Computed values

formula; method; remark; result
Zr3Os on amorphous HfSiO4; r2SCAN with HSE06 band edges; "a learned potential made the glass; doubtful"; φBp 4.799 eV
interface between Ir3V and a-ZrO2; r2SCAN with HSE06 band edges; "a learned potential made the glass; doubtful"; φBp 3.356 eV
a-B0.8Y0.2O1.5 in contact with GaN; r2SCAN with hybrid band edges; a learned potential made the glass; VBO (GaN relative to B0.8Y0.2O1.5) 1.48 eV
a-Ti0.8Zr0.2O2 in contact with Si3Ge; r2SCAN with hybrid band edges; "a learned potential made the glass; this method failed its lab check"; VBO (Si3Ge relative to Ti0.8Zr0.2O2) 3.592 eV
interface between crystalline Hf3TiC4 and a-Al2O3, interfacial oxygen 2 nm⁻²; r2SCAN with HSE06 band edges; "a learned potential made the glass; doubtful"; φBp 4.845 eV
TaSi3 on amorphous Al2O3; r2SCAN with HSE06 band edges; "a learned potential made the glass; doubtful"; φBp 4.22 eV
interface between Cd3Ta and a-ZrO2; r2SCAN with HSE06 band edges; "a learned potential made the glass; doubtful"; φBp 4.04 eV
interface between Sn and a-SiO2; r2SCAN with HSE06 band edges; "a learned potential made the glass; doubtful"; φBp 5.11 eV
Ti5Te4(110)/SnS(100) interface; r2SCAN+rVV10 with HSE06 band edges; this method failed a lab check: a barrier's change between two metals on one substrate; φBp 1.10 eV
interface between Y3Pt and a-HfSiO4; r2SCAN with HSE06 band edges; "a learned potential made the glass; doubtful"; φBp 5.07 eV
interface between crystalline Hf3MoN4 and a-HfO2, interfacial oxygen 4.5 nm⁻²; r2SCAN with HSE06 band edges; "a learned potential made the glass; doubtful"; φBp 3.654 eV
interface between Ga3Ir and a-HfO2; r2SCAN with HSE06 band edges; "a learned potential made the glass; doubtful"; φBp 4.054 eV
crystalline Ni3Mo on amorphous HfO2 with 2 O/nm² between them; r2SCAN with HSE06 band edges; "a learned potential made the glass; doubtful"; φBp 3.357 eV
interface between crystalline NiOs and a-HfO2, interfacial oxygen 2 nm⁻²; r2SCAN with HSE06 band edges; "a learned potential made the glass; doubtful"; φBp 3.044 eV
interface between Re3Ti and a-ZrO2; r2SCAN with HSE06 band edges; "a learned potential made the glass; doubtful"; φBp 3.88 eV
a-Sr0.9Mg0.1O in contact with GaN; r2SCAN with hybrid band edges; a learned potential made the glass; VBO (GaN relative to Sr0.9Mg0.1O) 0.228 eV